Calculated properties

DFT (r2SCAN) run on BaGeF6(14-50) slab in R-3, terminated by F (out of BaGeF2) over a half layer of F, a half layer of F, BaGeF (out of BaGeF2) and 2 F finished: calculated surface electronic gap = 6.74 eV
r²SCAN+rVV10 run on rock-salt MnTe(100) slab, terminated by MnTe over MnTe finished: calculated surface electronic gap = 0.30 eV
DFT (r2SCAN) run on Y2Cu(SO4)2(TeO3)2(010) slab in P-1, terminated by O over O and Te finished: calculated surface electronic gap = 1.69 eV
DFT (r2SCAN) run on LuMoO4Br(001) slab in P-1, terminated by O over Br and Mo finished: calculated surface electronic gap = 2.07 eV